Calculated properties

## YSc2Cu (space group Cmcm)
DFT (r2SCAN) results
resistivity × MFP, worst axis: 57.1 ×10⁻¹⁶ Ω m²

## NiAs-type nickel(II) telluride
DFT (r2SCAN) results
resistivity × MFP, worst axis: 12.6 ×10⁻¹⁶ Ω m²

## Y4CuAg3 (space group No. 123)
DFT (r2SCAN) results
resistivity × MFP, worst axis: 16.5 ×10⁻¹⁶ Ω m²

## BaPd6Ge4 (space group No. 187)
DFT (r2SCAN) results
resistivity × MFP, worst axis: 29.4 ×10⁻¹⁶ Ω m²

## Y5Si3 (space group I4/mcm)
DFT (r2SCAN) results
resistivity × MFP, worst axis: 41.9 ×10⁻¹⁶ Ω m²
current spin polarisation P: 0.0 %

## Mg3Ag2Ga4Al2 (space group No. 164)
DFT (r2SCAN) results
resistivity × MFP, worst axis: 34.1 ×10⁻¹⁶ Ω m²

## MgIn3Sn2 (space group No. 65)
DFT (r2SCAN) results
resistivity × MFP, worst axis: 10.4 ×10⁻¹⁶ Ω m²

## BaPt2Sn (space group No. 62)
DFT (r2SCAN) results
resistivity × MFP, worst axis: 42.1 ×10⁻¹⁶ Ω m²

## LaPdPtSi2 (space group No. 129)
DFT (r2SCAN) results
resistivity × MFP, worst axis: 40.4 ×10⁻¹⁶ Ω m²

## In5Ga4 (space group No. 12)
DFT (r2SCAN) results
resistivity × MFP, worst axis: 14.7 ×10⁻¹⁶ Ω m²

## Ba2Pd4InAs3 (space group No. 115)
DFT (r2SCAN) results
resistivity × MFP, worst axis: 40.0 ×10⁻¹⁶ Ω m²

## Hg2Ga2I7 (space group No. 1)
r2SCAN+rVV10 results
resistivity × MFP, worst axis: 622 ×10⁻¹⁶ Ω m²

## FeCo2ZnC (space group No. 12)
DFT (r2SCAN) results
resistivity × MFP, worst axis: 34.0 ×10⁻¹⁶ Ω m²

## Ir2CuAl8 (space group No. 71)
DFT (r2SCAN) results
resistivity × MFP, worst axis: 45.8 ×10⁻¹⁶ Ω m²

## Fe2HfSb (space group P63/mmc)
DFT (r2SCAN) results
resistivity × MFP, worst axis: 51.3 ×10⁻¹⁶ Ω m²

## Sr4MgAu (space group No. 11)
DFT (r2SCAN) results
resistivity × MFP, worst axis: 41.9 ×10⁻¹⁶ Ω m²
current spin polarisation P: -1 %

## Ag2Au5Al (space group No. 55)
DFT (r2SCAN) results
resistivity × MFP, worst axis: 13.8 ×10⁻¹⁶ Ω m²

## Ti4Ga2CO (space group No. 164)
DFT (r2SCAN) results
resistivity × MFP, worst axis: 76.4 ×10⁻¹⁶ Ω m²

## La5Co (space group No. 12)
DFT (r2SCAN) results
resistivity × MFP, worst axis: 44.5 ×10⁻¹⁶ Ω m²

## Y2PdGa6 (space group No. 164)
DFT (r2SCAN) results
resistivity × MFP, worst axis: 18.5 ×10⁻¹⁶ Ω m²

## Y3NbAl8 (space group No. 160)
DFT (r2SCAN) results
resistivity × MFP, worst axis: 46.7 ×10⁻¹⁶ Ω m²

## La5Bi4Te (space group No. 71)
r2SCAN+rVV10 results
resistivity × MFP, worst axis: 47.3 ×10⁻¹⁶ Ω m²

## MgGa (space group Pmma)
DFT (r2SCAN) results
resistivity × MFP, worst axis: 9.41 ×10⁻¹⁶ Ω m²

## Ag7ZnGa2Sn2 (space group No. 65)
DFT (r2SCAN) results
resistivity × MFP, worst axis: 12.5 ×10⁻¹⁶ Ω m²